DFT results

When Ba3RhZn in Pmmn is calculated with r2SCAN+rVV10, the volume of the unit cell (10 atoms) is 374.0 Å³.
We ran r²SCAN on wurtzite-stannite Cu2MgSiSe4 and found that its volume of the unit cell is 351.5 Å³ and its number of atoms in the cell is 16.
When monoclinic TiNb3Co4Ni2Al2 in Cm, #8 is calculated with SG4, the volume of the unit cell (24 atoms) is 309.5 Å³ and the volume per atom is 12.89 Å³.
When rhombohedral ScGa3O6 in R3, #146 is calculated with WC, the volume of the unit cell (hexagonal axes) is 309.7 Å³ and the number of formula units Z is 3.